First-principles data

r2SCAN+rVV10 run on talc (Mg3Si4O12H2) (space group P-1), 300 K finished: median v_g of heat-carrying phonons along the direction of lowest κ = 2.6 km s⁻¹
r2SCAN+rVV10 run on SnTe2Se6 (space group C2/m), 300 K finished: median v_g (heat carriers, highest-κ direction) = 1.6 km s⁻¹, median phonon lifetime (heat-carrying modes, κ_max direction) = 12 ps
r2SCAN+rVV10 run on BiSe2 (bismuth diselenide) (space group C2/m), 300 K finished: median v_g (heat carriers, highest-κ direction) = 1.2 km s⁻¹, median phonon lifetime (heat-carrying modes, κ_max direction) = 10 ps
DFT (r2SCAN) run on Pd2CsF5 (space group Imma), 300 K finished: median v_g of heat-carrying phonons along the direction of lowest κ = 1.1 km s⁻¹, median lifetime of phonons carrying heat along the worst-conducting direction = 7.4 ps
r2SCAN+U+rVV10 run on α-VO(SO4) (space group P4/n), at 300 K finished: median v_g of heat-carrying phonons along the direction of lowest κ = 2.0 km s⁻¹, median lifetime of phonons carrying heat along the worst-conducting direction = 6.8 ps
r2SCAN+rVV10 run on YSb3S6 (space group P21/m), at 300 K finished: median v_g (heat carriers, highest-κ direction) = 1.8 km s⁻¹, median phonon lifetime (heat-carrying modes, κ_max direction) = 6.3 ps
DFT (r2SCAN) run on Bi2PrO4Cl (space group P4/mmm), 300 K finished: median v_g (heat carriers, highest-κ direction) = 1.9 km s⁻¹, median phonon lifetime (heat-carrying modes, κ_max direction) = 11 ps
r2SCAN+rVV10 run on MgAg2P2S6 (space group C2/c), 300 K finished: median v_g of heat-carrying phonons along the direction of lowest κ = 1.3 km s⁻¹, median lifetime of phonons carrying heat along the worst-conducting direction = 9.6 ps
DFT (r2SCAN) run on K3YB2O6 (space group Pnnm), 300 K finished: median v_g of heat-carrying phonons = 2.1 km s⁻¹
r2SCAN+U run on VCr2O5 (space group I41/amd), 600 K finished: median v_g (heat carriers, highest-κ direction) = 3.2 km s⁻¹, median phonon lifetime (heat-carrying modes, κ_max direction) = 2.8 ps
DFT (r2SCAN) run on Sn3W(PO4)6 (space group R3), at 300 K finished: median v_g of heat-carrying phonons = 2.4 km s⁻¹
r2SCAN+U run on BaNiSe2O6 (space group C2/c), 300 K finished: median v_g of heat-carrying phonons along the direction of lowest κ = 1.3 km s⁻¹, median lifetime of phonons carrying heat along the worst-conducting direction = 4.3 ps
DFT (r2SCAN) run on ordered In0.5Ga1.5O3 (space group Cm), 600 K finished: median v_g of heat-carrying phonons along the direction of lowest κ = 1.6 km s⁻¹, median lifetime of phonons carrying heat along the worst-conducting direction = 2.1 ps
r2SCAN+rVV10 run on GdKS2 (space group R-3m), 300 K finished: median v_g (heat carriers, highest-κ direction) = 1.7 km s⁻¹, median phonon lifetime (heat-carrying modes, κ_max direction) = 11 ps
r2SCAN+rVV10 run on InAlSe3 (space group Cmc21), at 600 K finished: median v_g of heat-carrying phonons along the direction of lowest κ = 1.5 km s⁻¹, median lifetime of phonons carrying heat along the worst-conducting direction = 32 ps
r2SCAN+U run on KVS2O8 (space group R-3), 300 K finished: median v_g (heat carriers, highest-κ direction) = 2.2 km s⁻¹, median phonon lifetime (heat-carrying modes, κ_max direction) = 2.2 ps